| Compound | Space group | Functional | Result |
|---|---|---|---|
| ordered K$_{0.25}$Rb$_{0.75}$I | Cmmm, #65 | PBEsol | conventional cell volume (16 atoms) 755.8 Å³ |
| GeIn2Te4 | R-3m | LDA | conventional cell volume (hexagonal axes, 21 atoms) 600.9 Å³; volume per atom 28.61 Å³ |
| CuZnO$_2$ | F$\bar{4}$3m, #216 | SevenNet-0 (machine-learned potential) | conventional cell volume (Z = 16) 771.2 Å³ |
| MnGaO$_3$ | P$\bar{1}$, #2 | HSE06 | conventional cell volume (Z = 2) 109.7 Å³; volume per atom 10.97 Å³ |
| Zn16(O2)2(OH)15F13 | P1 | r2SCAN | conventional cell volume 565.1 Å³; number of atoms in the cell 63 |
| KSrBi | P4/nmm, #129 | PET-OMAD-S (machine-learned potential) | conventional cell volume 267.7 Å³; number of atoms in the cell 6 |
| Ni3Te | I4/mmm | r2SCAN+rVV10 | conventional cell volume 251.4 Å³; number of formula units Z 4 |
| InTaO$_4$ | P1, #1 | PET-MAD-S 1.6+D3(BJ) (machine-learned potential) | conventional cell volume 288.0 Å³; number of formula units Z 4 |
| CdHgS2 | I-42d | CAM-B3LYP | conventional cell volume 414.5 Å³; number of formula units Z 4 |
| CaCNSb | R3m, #160 | PBEsol | conventional cell volume (hexagonal axes) 271.9 Å³; number of formula units Z 3 |
| NiGa$_2$Cl$_8$ | C2/c, #15 | r2SCAN+U+rVV10 | conventional cell volume 1078 Å³; number of formula units Z 4 |
| Te$_2$O$_3$Cl$_2$ | P$\bar{1}$, #2 | rev-vdW-DF2 | conventional cell volume (Z = 2) 275.2 Å³; volume per atom 19.66 Å³ |